Calculated properties

At the DFT (r2SCAN) level, CsMoF4 in P21/c shows a total spin moment per formula unit of 0.00 μB.
According to DFT (r2SCAN), Fe2S3N in Pm (remark: another spin order may be lower) has a net moment of 0.98 μB/formula unit.
According to DFT (r2SCAN), NaMnVO4 in Pnma has a total spin moment of 0.00 μB/formula unit.
According to hybrid DFT (HSE06), cubic perovskite lead hafnium oxide has a net magnetic moment of 0.00 μB per formula unit.
At the DFT (r2SCAN) level, Hf9ZnSn2 in P4/mmm shows a net moment of 0.00 μB/formula unit.
According to PBE+U, LaBi3Fe4O12 in Pm has a total spin moment per formula unit of 0.00 μB.
At the DFT (r2SCAN) level, CuAlSi2N4 in Pc shows a net magnetic moment of 0.00 μB per formula unit.
At the r²SCAN+rVV10 level, Tl2GeF6 in Fm-3m shows a magnetic moment of 0.00 μB/formula unit.
According to r²SCAN+rVV10, CuHg3AlO5 in Pc has a net moment of 0.00 μB/formula unit.
According to r²SCAN+rVV10, KLiTe in P-6m2 has a net magnetisation per formula unit of 0.00 Bohr magnetons.
At the r²SCAN+rVV10 level, ThGeS in I4/mmm shows a total magnetic moment of 0.00 μB per formula unit.
According to r²SCAN+U, KCoF3 (potassium trifluorocobaltate(II)) in Pm-3m has a net magnetic moment of 0.00 μB/formula unit.
At the DFT (PBEsol) level, BaMnO2 in Cmcm (remark: other calculations of this phase find no net moment) shows a net magnetisation per formula unit of 3.60 Bohr magnetons.
At the r²SCAN+rVV10 level, K5GdO4 in Pmmn (remark: the magnetic order is undecided) shows a total magnetic moment of 7.0 μB/formula unit.
According to vdW-DF-cx, cubic spinel cadmium dichromium tetraoxide (remark: in its own antiferromagnetic order) has a total magnetic moment per formula unit of 0.00 μB.
At the DFT (r2SCAN) level, Ta4CoSi in I422 shows a net magnetic moment of 0.00 μB/formula unit.
At the DFT (r2SCAN) level, GeSi5 in Pbam shows a total magnetic moment of 0.00 μB per formula unit.
At the r²SCAN+rVV10 level, NaLaTe2 in I41/amd shows a total magnetic moment of 0.00 μB/formula unit.
According to DFT (PBEsol), LiMnSb in P4/nmm (remark: not the ground state) has a magnetic moment of 3.86 μB per formula unit.
According to HSEsol, NaSrP in P-62m has a net magnetic moment of 0.00 μB per formula unit.
According to r²SCAN+rVV10, Mg2In2Se5 in Imm2 has a magnetic moment per formula unit of 0.00 μB.
At the DFT (r2SCAN) level, Cs5GdO4 in Cmc21 (remark: the magnetic order is undecided) shows a net magnetisation per formula unit of 7.0 Bohr magnetons.
According to r²SCAN+U, Mn3Cl8 in C2/m has a magnetic moment of 0.00 μB/formula unit.
At the DFT (r2SCAN) level, Zr5Sb3 in P63/mcm shows a total spin moment of 1.26 μB per formula unit.